Simulation summary

| compound | symmetry | functional | result |
|---|---|---|---|
| orthorhombic SrMgGe | No. 62 | r2SCAN | percentage change in lattice constant a for a volume change of 1% 0.28; percent change in lattice parameter b per 1% change in volume 0.19; Δc/c (%) per 1% ΔV/V 0.53 |
| orthorhombic Sc3AsSe2 | No. 71 | r2SCAN | percentage change in lattice constant a for a volume change of 1% 0.33; percent change in lattice parameter b per 1% change in volume 0.31; Δc/c (%) per 1% ΔV/V 0.36 |
| Ti2CdC MAX phase | - | r2SCAN | percentage change in lattice constant a for a volume change of 1% 0.29; Δc/c (%) per 1% ΔV/V 0.42 |
| γ-YDS | - | r2SCAN | percentage change in lattice constant a for a volume change of 1% 0.41; percent change in lattice parameter b per 1% change in volume 0.22; Δc/c (%) per 1% ΔV/V 0.38 |